DFT results

CHGNet 0.3.0+D3(BJ) (machine-learned potential) predicts that tetragonal BiTaO₄ (bismuth tantalate) in I4₁/amd, no. 141 has a conventional cell volume (Z = 4) of 378.7 Å³.
MACE-MPA-0 (machine-learned potential) gives orthorhombic MnPd₂ in Pnma, no. 62 a conventional cell volume (12 atoms) of 184.1 Å³.
PBE gives orthorhombic VGe₂ (vanadium digermanide) in Pnma, no. 62 a conventional cell volume of 186.8 Å³, a number of formula units Z of 4 and a volume per atom of 15.57 Å³.
r2SCAN predicts that monoclinic Mg₂ZrNbN₄ in P2/m, no. 10 has a conventional cell volume (Z = 1) of 87.36 Å³ and a volume per atom of 10.92 Å³.
PET-OMAD-S (machine-learned potential) gives tetragonal GeTiO₃ in P4mm, no. 99 a conventional cell volume (5 atoms) of 62.56 Å³.
r²SCAN+U gives LuMnF6 in I4/mmm a conventional cell volume (16 atoms) of 267.8 Å³.
LDA predicts that monoclinic HfTi₃O₈ in P2/m, no. 10 has a conventional cell volume of 126.9 Å³ and a number of formula units Z of 1.
HSE06 gives CaZnGe2O6 in R-3 a conventional cell volume (hexagonal axes) of 370.9 Å³, a number of atoms in the cell of 30 and a volume per atom of 12.36 Å³.
LDA gives Ba2Rh2Zn in Immm a conventional cell volume of 229.0 Å³ and a number of formula units Z of 2.
r²SCANh predicts that triclinic Bi₄GaGe₄O₁₄(AsO₄) in P1, no. 1 has a conventional cell volume (Z = 2) of 837.2 Å³.
r2SCAN predicts that tetragonal SrLaFe₂O₅ in P4/mmm, no. 123 has a conventional cell volume of 117.3 Å³ and a number of formula units Z of 1.
MEAM (force field) gives L10 NiFe in P4/mmm, no. 123 a conventional cell volume (Z = 1) of 23.02 Å³.
r2SCAN predicts that orthorhombic Rb₃VO₄ (rubidium orthovanadate) in Pnma, no. 62 has a conventional cell volume (32 atoms) of 655.0 Å³.
r²SCAN+rVV10 gives triclinic NbVO₄F₂ in P1̄, no. 2 a conventional cell volume of 382.4 Å³, a number of atoms in the cell of 32 and a volume per atom of 11.95 Å³.
HSE06 predicts that orthorhombic BaNb₂O₆ (barium metaniobate) in Pbam, no. 55 has a conventional cell volume (Z = 2) of 248.8 Å³.
optB86b-vdW gives hcp platinum a conventional cell volume of 30.99 Å³ and a number of atoms in the cell of 2.
HSE06 predicts that orthorhombic Li₅TiP₃ in Imm2, no. 44 has a conventional cell volume (18 atoms) of 297.9 Å³.
r2SCAN gives cubic Li₃Rh₂Sn₃ in Pn3̄m, no. 224 a conventional cell volume (Z = 2) of 261.6 Å³.
HSE06 predicts that Ge5S2Se2Te in R3m has a conventional cell volume (hexagonal axes) of 694.3 Å³ and a number of atoms in the cell of 30.
PBEsol predicts that hexagonal SrNiS₃ in P6₃/mmc, no. 194 has a conventional cell volume (Z = 2) of 192.2 Å³.
HSE06 predicts that hexagonal RbHgF₃ in P6₃cm, no. 185 has a conventional cell volume of 645.0 Å³ and a number of atoms in the cell of 30.
r²SCAN+rVV10 predicts that orthorhombic KY₂Bi₂₀Cu₁₂O₂₄Se₁₀ in Pmm2, no. 25 has a conventional cell volume (69 atoms) of 1214 Å³.
PBE+U predicts that Gd2Zr3Ge3 in Amm2 has a conventional cell volume of 708.5 Å³ and a number of atoms in the cell of 32.
PBE predicts that hexagonal Gd₂Pb in P6₃/mmc, no. 194 has a conventional cell volume of 177.9 Å³ and a number of formula units Z of 2.
PBEsol predicts that tetragonal GaSbP₂ in P4̄m2, no. 115 has a conventional cell volume (4 atoms) of 96.87 Å³ and a volume per atom of 24.22 Å³.
SevenNet-0 (machine-learned potential) gives Nb2W3Co4 in P-3m1 a conventional cell volume of 127.8 Å³, a number of atoms in the cell of 9 and a volume per atom of 14.20 Å³.
r²SCAN+rVV10 predicts that triclinic C₈H₁₀F₃N₃O₄ in P1, no. 1 has a conventional cell volume of 507.4 Å³, a number of atoms in the cell of 56 and a volume per atom of 9.060 Å³.
r2SCAN predicts that orthorhombic Y₂RhB₆ in Pbam, no. 55 has a conventional cell volume (36 atoms) of 387.4 Å³.
PBEsol gives tetragonal KAuSe in P4/nmm, no. 129 a conventional cell volume of 150.5 Å³ and a number of atoms in the cell of 6.
r2SCAN gives tetragonal Pt₄Ag₅ in I4/mmm, no. 139 a conventional cell volume (18 atoms) of 292.1 Å³ and a volume per atom of 16.23 Å³.
LAK gives tetragonal MgAg₅P in P4/mmm, no. 123 a conventional cell volume of 137.4 Å³, a number of atoms in the cell of 7 and a volume per atom of 19.62 Å³.
AM05 gives orthorhombic La₂Cu₃Ge in Pmm2, no. 25 a conventional cell volume of 124.9 Å³, a number of atoms in the cell of 6 and a volume per atom of 20.81 Å³.